r2SCAN+U+rVV10 gives trigonal MnCr2O8 (P-3, #147) a bulk over shear modulus of 1.09, a longitudinal sound speed of 4.52 km/s, a transverse sound speed of 2.90 km/s, a mean sound speed of 3.18 km/s, a Debye temperature of 404 K and a minimum lattice thermal conductivity of 1.0 W/(m K). r2SCAN meta-GGA predicts that rhombohedral Hf2CuAl3 (R-3m, #166) has a field gradient Vzz (Hf) of -4.40 ×10²¹ V/m², a field gradient's asymmetry (Hf) of 0.00, a quadrupole coupling size (Hf) of 358 MHz, a highest NQR line (Hf) of 76.8 MHz, a field gradient Vzz (Cu) of 2.14 ×10²¹ V/m² and a field gradient's asymmetry (Cu) of 0.00.